Computed values

r²SCAN run on GaAsSe3Te in P1, no. 1 finished: unit-cell volume = 199.7 Å³, number of formula units Z = 1
r²SCAN run on CuAu-ordered copper indium diselenide finished: cell volume (Z = 1) = 98.32 Å³
r²SCAN+rVV10 run on Zr5C3N2 in R-3m, no. 166 finished: conventional cell volume (hexagonal axes) = 378.6 Å³, number of atoms in the cell = 30
PET-OMat-S (machine-learned potential) run on MgPbZnSe3 (magnesium lead zinc selenide) in P3m1, no. 156 finished: cell volume = 139.5 Å³, number of formula units Z = 1
r²SCAN run on SrGa2Sn3 intermetallic in C2/m, no. 12 finished: unit cell volume (Z = 4) = 688.3 Å³
GGA-PBEsol run on LuSc2InN4 (lutetium scandium indium nitride) in Pmmm, no. 47 finished: unit cell volume = 96.14 Å³, number of atoms in the cell = 8, volume per atom = 12.02 Å³
LAK run on BaPbZr2O6 (barium lead zirconium oxide) in Pmm2, no. 25 finished: unit cell volume = 151.8 Å³, number of atoms in the cell = 10
SevenNet-l3i5 (machine-learned potential) run on Pb2SiO4 (lead orthosilicate) in I4/mmm, no. 139 finished: unit cell volume = 192.1 Å³, number of atoms in the cell = 14